We ran TASK on S8TiVZr2 in P-3m1 (remark: another spin order may be lower) and found that its total magnetization per formula unit is 1.00 Bohr magnetons. We ran BLYP on CuAl2-type diiron boride and found that its magnetic moment is 3.79 μB/formula unit. When AsFe2O6 in Pmn21 is calculated with r2SCAN+U, the total spin moment is 0.00 μB/formula unit. We ran r²SCAN on BaF8Li2Pa in I-4 and found that its total magnetic moment per formula unit is 1.00 μB. We ran r2SCAN+rVV10 on Bi2Cl2F2O in C2/m and found that its total spin moment is 0.00 μB/formula unit. When DyGaO3 in Pnma is calculated with HSE (remark: 4f moments left out), the total magnetic moment per formula unit is 0.00 μB. We ran GGA-PBEsol on B4Mn2Mo in Immm and found that its net moment per formula unit is 3.38 μB. When Br5ClK2V2 in Amm2 is calculated with r²SCAN (remark: not the ground state), the total magnetic moment is 6.0 μB per formula unit. When Cu2NpSi2 in I4/mmm is calculated with r²SCAN (remark: the magnetic order is undecided), the magnetic moment is 3.88 μB/formula unit. We ran r²SCAN on Be8Cr13Ni9O40Sn2 in P-1 and found that its magnetic moment is 10.00 μB/formula unit. When lead bromide iodide (PbIBr) in Aem2 is calculated with rev-vdW-DF2, the total magnetic moment is 0.00 μB per formula unit. We ran GGA-PBEsol on niobium nitride (NbN) in P-62m and found that its total spin moment is 0.00 μB per formula unit. When CdErGa in P-62m is calculated with r²SCAN (remark: 4f moments left out), the magnetic moment is 0.00 μB per formula unit. We ran r2SCAN+rVV10 on GeI2Sr3 in C2/m and found that its total magnetization per formula unit is 0.00 Bohr magnetons. We ran HSE on Cl4CuSr in I4/mcm (remark: not the ground state) and found that its total magnetic moment is 1.00 μB per formula unit. When YMnWO6 in C2/c is calculated with PBE+U (remark: another spin order may be lower), the magnetic moment is 4.00 μB per formula unit. We ran optB88-vdW on ReS2Se2W in P-6m2 and found that its total magnetic moment is 0.00 μB per formula unit. When Mn2OS in I-42d is calculated with GGA-PBE, the total magnetic moment is 0.00 μB/formula unit. When GeSi2 in P-6m2 is calculated with r²SCAN, the magnetic moment per formula unit is 0.00 μB. When Al6La6O35Re4Sr9 in Immm is calculated with r²SCAN, the total spin moment is 0.00 μB per formula unit. When YbAuSn in P-62m is calculated with GGA-PBE, the M_tot is 0.00 μB per formula unit. When potassium hydride (KH) in Fm-3m is calculated with r²SCAN, the total spin moment is 0.00 μB per formula unit. We ran r2SCAN+rVV10 on Cl4GdLi in I41/a and found that its magnetic moment is 7.00 μB/formula unit. We ran r²SCAN on CaInPt in Pnma and found that its net moment is 0.00 μB/formula unit.